DFT results

1. Ni3ZnGa2 (space group P4/mmm): r2SCAN meta-GGA ρλ along the worst axis 8.09 ×10⁻¹⁶ Ω m²
2. rhombohedral Ca₃Rh₇B₂ (space group No. 166): r2SCAN meta-GGA ρλ along the worst axis 20.7 ×10⁻¹⁶ Ω m²
3. hexagonal CePdIn (space group No. 189): r2SCAN meta-GGA ρλ along the worst axis 29.5 ×10⁻¹⁶ Ω m²
4. trigonal Y₂ZrIr₃ (space group No. 164): r2SCAN meta-GGA ρλ along the worst axis 12.4 ×10⁻¹⁶ Ω m²
5. La5Sn3P (space group P63/mcm): r2SCAN meta-GGA ρλ along the worst axis 389 ×10⁻¹⁶ Ω m²
6. trigonal VCrAlC (space group No. 164): r2SCAN meta-GGA ρλ along the worst axis 65.5 ×10⁻¹⁶ Ω m²
7. monoclinic BaCa₂LaTe₄ (space group No. 10): r2SCAN+rVV10 ρλ along the worst axis 41.5 ×10⁻¹⁶ Ω m²
8. tetragonal Pd₂Pt₉Ag (space group No. 123): r2SCAN meta-GGA ρλ along the worst axis 7.66 ×10⁻¹⁶ Ω m², spin polarization of the current 5 %
9. tetragonal calcium tetraboride (space group No. 127): r2SCAN meta-GGA ρλ along the worst axis 38.1 ×10⁻¹⁶ Ω m²
10. Hf2PtCu (space group P21/m): r2SCAN meta-GGA ρλ along the worst axis 23.3 ×10⁻¹⁶ Ω m²
11. hexagonal La₃SnN (space group No. 194): r2SCAN+rVV10 ρλ along the worst axis 32.3 ×10⁻¹⁶ Ω m², spin polarization of the current 13 %
12. orthorhombic RhPd₆Pt₅ (space group No. 71): r2SCAN meta-GGA ρλ along the worst axis 7.20 ×10⁻¹⁶ Ω m², spin polarization of the current 15 %